Calculated properties

Calculations on the (001) surface of CuZnV2O7 (C2) (ending in Cu over O, from the bulk band edges) with DFT (r2SCAN) yield a surface electron affinity (EA) of 5.80 eV.